Simulation summary

Q: What does DFT-r2SCAN give for BaPd4SnP2 (P4/mmm, no. 123)?
A: The nearest-neighbour bond length d(Pd–P) is 2.36 Å, the nearest-neighbour bond length d(Pd–Sn) is 2.73 Å and the nearest-neighbour bond length d(Ba–P) is 3.46 Å.

Task: estimate the DFT-r2SCAN result for SmRu2B2 (Fddd).
Answer: phonon energy ħω below which 50% of the resistivity ρ(77 K) arises 10 meV

Q: What does GW (G₀W₀@r2SCAN) give for BiMgO(AsO4) (P-1, no. 2)?
A: The computed Eg is 5.7 eV.

Task: estimate the DFT-r2SCAN result for IrTeSe2 (P1, no. 1).
Answer: iridium 5d density of states at the Fermi energy per eV per iridium atom 0.025, tellurium 5s density of states at the Fermi energy per eV per tellurium atom 0.002, tellurium 5p density of states at the Fermi energy per eV per tellurium atom 0.032 and selenium 4p density of states at the Fermi energy per eV per selenium atom 0.033

Task: estimate the DFT-r2SCAN result for LaMnN2 (Pmmn, no. 59) (temp. 600 K).
Answer: cubic-to-harmonic force ratio in percent at classical thermal displacements 20, percentage contribution of four-phonon processes to the scattering of heat-carrying phonons 9 and 100 × κC/(κP + κC) 9

Q: What does DFT-r2SCAN give for Bi15Sc16RhO48 (R3, no. 146)?
A: The E_f is -2.5 eV per atom.

Q: What does DFT-r2SCAN give for V_{Ti}× (15-fold site) in Ti3AlC (Cmcm, no. 63) (supercell of 30 atoms)?
A: The average outward displacement of the defect's nearest neighbors is 0.043 Å and the largest displacement magnitude among host-lattice atoms is 0.104 Å.

Task: estimate the GFN1-xTB (tight binding) result for B3N2P (R32, no. 155).
Answer: average volume per atom 12 Å³/atom

Task: estimate the r2SCAN+rVV10 result for RbK2LiCl4 (Cmcm, no. 63).
Answer: absolute value of eQV_zz/h at the potassium nucleus 0.984 MHz, highest-frequency K NQR line 0.518 MHz, Vzz(Li) -0.027 ×10²¹ V/m², EFG asymmetry parameter η at the Li site 0.02, absolute value of eQV_zz/h at the lithium nucleus 0.026 MHz and highest-frequency Li NQR line 0.013 MHz

Task: estimate the DFT-HSE06 result for Mg2ZnWO6 (R3, no. 146).
Answer: computed min. direct gap 4.73 eV, crystallographic density Dx 6.14 g/cm3 and formation energy ΔEcp relative to the most competing phases 38 meV per atom

Q: What does r2SCAN+rVV10 give for CsErHgS3 (Cmcm) (remark: 4f levels left out)?
A: The computed Eg is 2.4 eV.

Task: estimate the r2SCAN+rVV10 result for C13H5F5O2 (P21, no. 4).
Answer: elastic stiffness C46 -0.3 GPa

Task: estimate the PBEsol, at the ground state's structure result for Gd4O4(BO3)Cl (P21/c, no. 14).
Answer: estimated depth of the Ce³⁺ 5d level below the conduction band edge 0.77 eV

Task: estimate the PBE0-1/3 result for MgCdZnSe2S (P1, no. 1) (P1 ordered phase, 50% dissimilar pairs).
Answer: computed Eg 3.7 eV

Task: estimate the DFT-PBEsol result for Pb3SnSe4 (Pmm2).
Answer: average volume per atom 28 Å³/atom

Task: estimate the r2SCAN+U result for HgCoNpO6 (P-31c, no. 163).
Answer: nearest-neighbour bond length d(Co–O) 1.91 Å, nearest-neighbour bond length d(Np–O) 2.02 Å and nearest-neighbour bond length d(Hg–O) 2.35 Å

Task: estimate the DFT-PBEsol result for BaSr2O3 (P-3m1, no. 164).
Answer: frequency of the lowest Γ-point optical mode (negative values denote imaginary frequencies) 65.24 1/cm, average high-frequency dielectric constant 4.050, average κL at 300 K 3.522 W/m·K, basal-plane (⊥ c) lattice thermal conductivity at T = 300 K 3.561 W/m·K, c-axis lattice thermal conductivity at 300 K 3.443 W/m·K and directionally averaged lattice thermal conductivity at 300 K without isotope scattering 3.528 W/m·K

Q: What does DFT-r2SCAN give for V4Fe2Si5 (Ibam, no. 72) (remark: without LO-TO splitting)?
A: The highest-frequency Γ mode without LO–TO splitting is 557 1/cm.

Task: estimate the DFT-r2SCAN result for SrAl2Sb2O7 (R32, no. 155).
Answer: K0 65 GPa

Q: What does r2SCAN+rVV10 with HSE06 band edges give for F_{O} in C6H3Cl2OTl (P21/c, no. 14) (host decomposition products as atomic reservoirs)?
A: The E_form (EF at midgap) is 1.56 eV.

Q: What does DFT-r2SCAN give for Mg7SiN6 (Ibam)?
A: The average volume per atom is 11 Å³/atom.

Task: estimate the r2SCAN shifted to the HSE06 gap result for Mn2SiSe4 (Pnma).
Answer: index of refraction for a-polarized light (589 nm) 2.78, refractive index for 589 nm light polarised parallel to the b-axis 2.77 and refractive index for 589 nm light polarised parallel to the c-axis 2.90

Task: estimate the HSE06 + SOC result for conduction-band electrons in Sr5P4 (Cmce, no. 64).
Answer: Seebeck coefficient at 600 K and a carrier concentration of 1e+18 cm⁻³ -757 uV/K, Seebeck coefficient at 600 K and a carrier concentration of 1e+19 cm⁻³ -558 uV/K, Seebeck coefficient at 600 K and a carrier concentration of 1e+20 cm⁻³ -360 uV/K and Seebeck coefficient at 600 K and a carrier concentration of 1e+21 cm⁻³ -160 uV/K

Task: estimate the r2SCAN+U result for CsKWF6 (P-31c, no. 163).
Answer: n(Cs 5p) per atom summed over filled states 6.0, occupied Cs 5p band center relative to the valence band maximum -7.60 eV, n(K 3p) per atom summed over filled states 6.0, occupied K 3p band center relative to the valence band maximum -12.86 eV, n(W 5d) per atom summed over filled states 3.3 and occupied W 5d band center relative to the valence band maximum -3.97 eV